DFT results

| crystal | space group | functional | bulk resistivity at room temperature [uOhm cm] |
|---|---|---|---|
| B2 CaCd | Pm-3m | r2SCAN meta-GGA | 10.8 |